Simulation summary

r²SCAN predicts that TbFe2B2 (I4/mmm) has a unit cell volume (10 atoms) of 120.0 Å³.
r²SCAN predicts that Ba2Mg(BO3)2 (R-3m) has a unit cell volume (hexagonal axes) of 410.8 Å³ and a number of atoms in the cell of 33.
r²SCAN predicts that CaPdSn (Pnma) has a unit cell volume (12 atoms) of 271.9 Å³.
r²SCAN gives Hf3Zr2Ir13Pd2 (P4/mmm) a unit cell volume (20 atoms) of 309.0 Å³ and a volume per atom of 15.45 Å³.
rMS-RPBEl gives hcp elemental silver a unit cell volume (2 atoms) of 34.61 Å³ and a volume per atom of 17.31 Å³.
r²SCAN gives ZnGaN2 (P3m1) a unit cell volume of 883.4 Å³ and a number of formula units Z of 18.
PET-MAD-S 1.6 (machine-learned potential) predicts that Zr6Ti4AgPd (I4/mmm) has a unit cell volume (24 atoms) of 482.2 Å³.
r2SCAN+U predicts that Cu2Co3O5 (Pc) has a unit cell volume of 204.6 Å³ and a number of atoms in the cell of 20.
DFT-LDA predicts that SnAs2CSe5 (P3m1) has a unit cell volume (Z = 1) of 181.4 Å³.
r2SCAN+U predicts that RbFeScF6 (C2) has a unit cell volume of 317.3 Å³ and a number of formula units Z of 2.
r2SCAN+rVV10 predicts that Na2S4O6·2H2O (C2) has a unit cell volume of 459.0 Å³, a number of atoms in the cell of 36 and a volume per atom of 12.75 Å³.
HSE gives CoCu3 (Pm-3m) a unit cell volume of 48.84 Å³ and a number of atoms in the cell of 4.